DFT results

r²SCAN run on tetragonal Ir4SiP [P4/mmm] finished: median phonon energy weighted by contribution to the resistivity at 77 K = 14 meV
r²SCAN run on tetragonal SrPdSi3 [I4mm] finished: median phonon energy weighted by contribution to the resistivity at 77 K = 15 meV